DFT results

r2SCAN+rVV10 run on amorphous 27.9Ta₂O₅–19.1Ga₂O₃–32.4TiO₂–20.6SiO₂ (mol%) (remark: a learned potential made the glass) finished: electronic dielectric constant = 3.85, static dielectric constant = 13.9
r2SCAN+U run on Nb₃TiO₆ in R3̄, at 600 K finished: cubic forces at classical thermal displacements percent of harmonic = 18, four phonon percent of heat carrying phonons scattering = 5, tunnelling percent of conductivity = 9
WC run on BaIrIn2 in Cmcm, (001) surface, 12.1 Å film finished: work function = 3.57 eV
r²SCAN run on CoCN2 in P63/mmc finished: field gradient Vzz (Co) = 11.0 ×10²¹ V/m², field gradient's asymmetry (Co) = 0.00, quadrupole coupling size (Co) = 111 MHz, highest NQR line (Co) = 23.9 MHz, field gradient Vzz (C) = -3.79 ×10²¹ V/m², field gradient's asymmetry (C) = 0.00
HSE run on Ag2MnTeO6 in R3 finished: onset of strong absorption (10 per μm) = 3.008 eV, reflectance at 589 nm = 17.70 %, refractive index at 589 nm = 2.453, extinction coefficient at 589 nm = 0.000, refractive index at 193 nm = 1.915, extinction coefficient at 193 nm = 1.016
r²SCAN run on Al₃Ni₂Y in P6/mmm, dilute Si solute (remark: it replaces Al) finished: heat of solution at saturation = 0.38 eV, change of volume = -3.9 Å³ per solute atom
HSE run on AgYGe in F4̄3m finished: calculated band gap = 0.00 eV
HSE06 + spin-orbit coupling run on PtBa₈Si₂O₁₄ in C2/m, holes (remark: The holes are so heavy that they may hop rather than move in bands, which the calculation assumes) finished: Seebeck coefficient at 300 K (doping 1e+18 per cm³) = 727 μV/K, Seebeck coefficient at 300 K (doping 1e+19 per cm³) = 529 μV/K, Seebeck coefficient at 300 K (doping 1e+20 per cm³) = 329 μV/K, Seebeck coefficient at 300 K (doping 1e+21 per cm³) = 112 μV/K
r2SCAN+rVV10 run on Sr5GeSb2 in Pnma finished: hole mass (along a) = 0.92 m_e, hole mass (along b) = 2.6 m_e, hole mass (along c) = 3.2 m_e
r²SCAN run on Ga₃Pt₂Ca₂Ge in Cm finished: calculated band gap = 0.00 eV
HSE run on Li₅Na₃Cl₈ in R3̄m finished: calculated band gap = 7.14 eV
a dielectric-dependent hybrid + spin-orbit coupling run on SrSnO₃/SrZrO₃ heterostructure on LaScO₃(001) finished: hole barrier from the first layer into the second = -0.106 eV, calculated first layer's gap = 4.255 eV, calculated second layer's gap = 5.902 eV